* TiZr<sub>3</sub>O<sub>8</sub> [I-42m], Ti<sub>Zr</sub>, Wyck. 4d, x/a = 0, y/b = 0.5, z/c = 0.25: r²SCAN with HSE06 band edges (remark: further charges may be stable) number of singly occupied orbitals in the +3 charge state 1, number of singly occupied orbitals in the +2 charge state 0.00, number of singly occupied orbitals in the 0 charge state 0.00, number of singly occupied orbitals in the -1 charge state 1
* RuTiGe (10-11) [P-62m]: r²SCAN surface energy γ 1.82 J/m²
* Zn<sub>4</sub>CdSe<sub>5</sub> [I-4m2], Se<sub>Zn</sub>, Wyckoff 4e, x = 0, y = 0, z = 0.2: r²SCAN with HSE06 band edges (remark: further charges may be stable) zero-phonon line for electron capture in charge state +1 1.50 eV, lattice relaxation energy for electron capture by the +1 charge state 0.50 eV, average phonon energy for electron capture in charge state +1 21 meV, lower bound on the Huang–Rhys factor S for electron capture in charge state +1 23.2, classical barrier for nonradiative electron capture in the +1 charge state 0.51 eV, peak emission energy E<sub>em</sub> for electron capture at charge +1 (if radiative) 1.00 eV
* NbPbSr<sub>2</sub>O<sub>6</sub> (101) [P2<sub>1</sub>/c]: r²SCAN (remark: perhaps lowered by a distortion) surface energy γ 0.39 J/m²
* C4H8N6 [P21/c]: r²SCAN+SOC spin-splitting energy ΔE (VB) 0.00 meV, α (VB spin splitting) 0.00 eV Å, conduction band spin-splitting energy 0.00 meV, k-linear conduction-band spin-splitting coefficient 0.00 eV Å
* C13H12MnN8 [P-1]: r²SCAN velocity of the slowest spin waves 0.19 km/s
* CoHf<sub>4</sub> [I4/m], at a pressure of 6 GPa: r²SCAN minimum optical phonon frequency ω<sub>min</sub> at the Γ point (imaginary modes negative) 41.74 cm^-1
* PaIn<sub>2</sub>Br<sub>6</sub> [P2<sub>1</sub>/c]: r²SCAN+rVV10 magnitude of m<sub>s</sub>(Pa) with SOC 0.89 μ_B, total spin mag. moment incl. SO coupling 0.94 μB per formula unit
* antifluorite Mg<sub>2</sub>Si, V<sub>Si</sub><sup>0</sup>, Si-rich: r²SCAN defect formation energy 2.56 eV
* cubic Rb2CaCdF6 [Fm-3m, no. 225]: AK13 m<sub>e</sub>* 1.03 m₀
* PdSrBaO<sub>3</sub> [C2/m]: r²SCAN+SOC (remark: The undoped crystal's own electrons and holes change the coefficient by 10 μV/K or more up to 10¹⁹ per cm³ at 600 K and up to 10²⁰ at 900 K, and the second set's often at heavier doping and lower temperature too. Those values, of which some even have their sign reversed, hang on the gap, and on giving electrons and holes the same relaxation time. r2SCAN usually makes a gap too narrow. HSE06 gives these bands a gap of 2.01 eV) undoped electrical conductivity over relaxation time along the third principal axis at 300 K 8.1e-06 ×10¹⁸ per Ω m s, undoped electrical conductivity over relaxation time along the third principal axis at 600 K 0.0023 ×10¹⁸ per Ω m s, undoped electrical conductivity over relaxation time along the third principal axis at 900 K 0.015 ×10¹⁸ per Ω m s
* ScBi<sub>2</sub>Tl<sub>3</sub>Te<sub>6</sub> [C2/m]: r²SCAN+rVV10 calculated energy band gap 0.84 eV
* Ga<sub>5</sub>Pd<sub>2</sub>Y<sub>4</sub> [P2/m]: r²SCAN real part of the dielectric function at 633 nm -6.4, imaginary dielectric function ε<sub>2</sub>(633 nm) 15
* Zn<sub>2</sub>IrNb [Pmmn]: r²SCAN ρλ product along the least favorable axis 31.2 ×10⁻¹⁶ Ω m²
* NpTlNaCl<sub>5</sub> [C2/c]: r²SCAN+rVV10 shifted to the HSE06 gap static refractive index n(0) 1.73, optical permittivity ε<sub>opt</sub> 2.99, 589 nm refractive index 1.76, double refraction at long wavelengths 0.047, optical anisotropy Δn (589 nm) 0.049, Abbe number (ν<sub>d</sub>) 34
* BaSr2Mg6N6 [P-31m]: PBEsol reciprocal of the direction-averaged inverse hole effective mass 0.447 m₀, shear modulus (VRH average) 69.34 GPa, VRH Young's modulus 168.0 GPa, highest zone-center phonon frequency of the computed cell 504.0 cm^-1, E<sub>mix</sub> (ref. SrMg<sub>2</sub>N<sub>2</sub> and BaMg<sub>2</sub>N<sub>2</sub>, both P-3m1) 9.793 meV/atom, isotropic Poisson ratio (VRH) 0.211
* ZnBeGe<sub>2</sub>As<sub>4</sub> [I-4]: PBEsol minimum optical phonon frequency ω<sub>min</sub> at the Γ point (imaginary modes negative) 80.82 cm^-1
* Cd<sub>2</sub>BaS<sub>3</sub> [Cmc2<sub>1</sub>]: r²SCAN+rVV10 valence-band separation E<sub>v1</sub> − E<sub>v2</sub> 0.23 eV
* CoS<sub>2</sub>O<sub>8</sub> [C2/m], at T = 300 K: r²SCAN+U+rVV10 isochoric heat capacity per unit volume 2.15 MJ/(m³ K)
* Bi<sub>3</sub>Zr<sub>5</sub> [P6<sub>3</sub>/mcm]: r²SCAN cell volume per atom 23.9 Å³ per atom
* triclinic VFeO<sub>4</sub>: r²SCAN+U V–O nearest-neighbor distance 1.65 Å, Fe–O nearest-neighbor distance 1.87 Å
* Y2Ir4Ga3Al [P-4m2]: r²SCAN average interband ε₂ between 800 and 2500 nm 29
* monolayer WSe2 on NiSi2(110): r²SCAN+rVV10 unrelaxed W<sub>sep</sub> 0.363 J/m², interlayer distance 3.38 Å, work function Φ of the contact 4.94 eV, change in E<sub>vac</sub> after adding the 2D layer -0.232 eV
* CdCu<sub>2</sub>O<sub>4</sub> [I4<sub>1</sub>/a], gap: HSE06, wavelength: 193, period: 100, width: 30, height: 150: an index that was given by hand (remark: with an index that was given by hand) wire-grid extinction ratio (ER) at λ = 193 nm 20.6 dB, wire-grid polarizer transmittance at 193 nm 37 %, refractive index n of the film at 193 nm 2.14, film extinction coefficient at 193 nm 0.70
* CdCN<sub>3</sub>H<sub>6</sub>I<sub>3</sub> [Cc], n-type carriers: r²SCAN+SOC thermopower at 300 K for a doping level of 1e+18 cm⁻³ -388 μV/K, thermopower at 300 K for a doping level of 1e+19 cm⁻³ -199 μV/K, thermopower at 300 K for a doping level of 1e+20 cm⁻³ -65 μV/K, thermopower at 300 K for a doping level of 1e+21 cm⁻³ -37 μV/K
* Bi<sub>2</sub>Ge<sub>2</sub>Se<sub>5</sub> [P-3m1]: r²SCAN+rVV10 shifted to the HSE06 gap calculated absorption onset relative to the band gap 0.38 eV, threshold energy for direct absorption of 10 per micrometer 1.47 eV, α<sub>dir</sub>(589 nm) 53 per μm, η<sub>max</sub> of an ideal 0.5 μm thick solar cell (direct transitions only) 20.5 %
* LuSbO4 [P2/c]: AM05 calculated energy band gap 2.41 eV
* Zn<sub>2</sub>Co<sub>2</sub>La<sub>4</sub>NaB<sub>2</sub> [I4/mmm]: r²SCAN+rVV10 compression modulus 39 GPa
* GdCs<sub>3</sub>O<sub>3</sub> [C2/m]: r²SCAN+rVV10 O 2p orbital occupancy per atom 5.1, occupied O 2p band center relative to the valence band maximum -0.81 eV
* CdMg<sub>2</sub>Se<sub>3</sub> [Cc], V<sub>Cd</sub>, optimal growth conditions for forming the defect: r²SCAN+rVV10 with HSE06 band edges ΔH<sub>f</sub> (E<sub>F</sub> = E<sub>VBM</sub> + E<sub>g</sub>/2) 1.90 eV
* C<sub>27</sub>H<sub>20</sub>Br<sub>2</sub>O<sub>3</sub> [P1]: r²SCAN+rVV10 formation enthalpy -0.09 eV/atom
* WSe<sub>2</sub> [R3m]: HSE06+D3 formation enthalpy -0.63 eV/atom; vs experiment: WSe2 (P63/mmc): formation enthalpy = -185.3 kJ/mol (298 K)